| Crystal | Symmetry | Functional | Mean free path of electrons at 300 K [nm] |
|---|---|---|---|
| PtPdLi₂ | P6₃/mmc | phonons alone in PBEsol, at 300 K | 27.3 |
| lanthanum nickel carbide | Cc | phonons alone in r2SCAN, at 300 K | 2.7 |
| Nb₂CN | P-6m2 | phonons alone in PBEsol, at 300 K | 6.0 |
| 1T-palladium ditelluride | - | phonons alone in PBEsol, at 300 K | 8.3 |